Calculated properties

At the r2SCAN level, Ge3N5Ti [Pnma, No. 62] shows a cell volume of 1113 Å³ and a number of formula units Z of 8.

At the r2SCAN level, CaHg3 [P6_3/mmc, No. 194] shows a cell volume (Z = 2) of 196.4 Å³.

According to PBEsol, CaLaFe4Pb4 [P4/mmm] has a cell volume of 220.2 Å³ and a number of formula units Z of 1.

At the MS2 level, nickel monoaluminide [P2_13, No. 198] shows a cell volume (Z = 4) of 95.26 Å³.

According to PBEsol, Co5Pd2Pt [Cmmm, No. 65] has a cell volume of 196.4 Å³ and a number of atoms in the cell of 16.

At the PET-OMat-S (machine-learned potential) level, Al2GaSb3 [P3m1, No. 156] shows a cell volume (6 atoms) of 181.0 Å³.

At the r2SCAN level, Th2SiGe [Pmc21] shows a cell volume of 201.2 Å³ and a number of formula units Z of 2.

At the MACE-MPA-0 (machine-learned potential) level, CuNiRh [P3m1, No. 156] shows a cell volume of 37.86 Å³, a number of formula units Z of 1 and a volume per atom of 12.62 Å³.

According to r2SCAN, LaPdPr6 [P-6m2, No. 187] has a cell volume of 281.9 Å³ and a number of formula units Z of 1.

According to r2SCAN, BrNi2Po2 [R-3m, No. 166] has a cell volume (hexagonal axes) of 342.6 Å³, a number of atoms in the cell of 15 and a volume per atom of 22.84 Å³.

At the MACE-MPA-0 (machine-learned potential) level, AlN6Sc2Y3 [C2/m, No. 12] shows a cell volume of 306.7 Å³ and a number of formula units Z of 2.

At the MACE-MPA-0+D3(BJ) (machine-learned potential) level, BaSrMn2O6 [P-6m2] (remark: not the ground state) shows a cell volume of 134.8 Å³ and a number of formula units Z of 1.

According to MN15, AgInSeTe [I2_12_12_1, No. 24] has a cell volume of 486.0 Å³ and a number of atoms in the cell of 16.

At the r²SCAN+D4 level, CdB2O3F2 [P31m] shows a cell volume (8 atoms) of 73.20 Å³.

At the PET-OMAD-S (machine-learned potential) level, half-Heusler CuMgSb [F-43m, No. 216] shows a cell volume (Z = 4) of 233.8 Å³.

At the r²SCAN+rVV10 level, Ge3N8Zr3 [R3, No. 146] shows a cell volume (hexagonal axes, 42 atoms) of 530.7 Å³.

At the r2SCAN level, UMo6S8 [R-3] shows a cell volume (hexagonal axes) of 823.9 Å³, a number of atoms in the cell of 45 and a volume per atom of 18.31 Å³.

According to PET-MAD-S 1.6 (machine-learned potential), FrO2Pd [Cmcm, No. 63] has a cell volume (Z = 4) of 396.3 Å³.

According to r2SCAN, cadmium(II) telluride has a cell volume of 280.1 Å³, a number of atoms in the cell of 8 and a volume per atom of 35.01 Å³.

At the r2SCAN level, I2SeTeW2 [Imm2, No. 44] shows a cell volume of 627.1 Å³ and a number of atoms in the cell of 24.

At the r2SCAN level, PdPt2Ag12Au21 [P-1] shows a cell volume (Z = 1) of 618.5 Å³.

At the rVV10 level, MoSSe [P3m1] shows a cell volume of 59.07 Å³, a number of formula units Z of 1 and a volume per atom of 19.69 Å³.

According to PET-OMat-S (machine-learned potential), AsC2Mo6P [Amm2, No. 38] has a cell volume of 267.1 Å³ and a number of atoms in the cell of 20.

At the r2SCAN level, HTlV [P2_1/m, No. 11] shows a cell volume of 736.3 Å³, a number of atoms in the cell of 48 and a volume per atom of 15.34 Å³.

According to r²SCAN+rVV10, Nb7S2Se14Ti2W [P-6m2, No. 187] has a cell volume (Z = 1) of 532.0 Å³.

According to PET-OMat-S (machine-learned potential), Au2Cu2SbSn [I4mm, No. 107] has a cell volume of 226.8 Å³ and a number of atoms in the cell of 12.

At the rev-vdW-DF2 level, ZrHg [P4/mmm] shows a cell volume of 42.00 Å³ and a number of formula units Z of 1.

At the r2SCAN level, CuGa4Ir3Y2 [P-4m2, No. 115] shows a cell volume (Z = 1) of 176.1 Å³.

According to r2SCAN, Ba4CaF10 [I4/m, No. 87] has a cell volume of 552.6 Å³ and a number of formula units Z of 2.

According to r²SCAN+rVV10, GaLaMg2MnP4 [Cm, No. 8] has a cell volume (Z = 2) of 399.6 Å³ and a volume per atom of 22.20 Å³.

According to r2SCAN, Fe4Ge7Hf4 [I4/mmm, No. 139] has a cell volume (60 atoms) of 921.0 Å³.

According to PET-MAD-S 1.6 (machine-learned potential), CMoN2Ti2 [Imm2, No. 44] has a cell volume (12 atoms) of 118.5 Å³.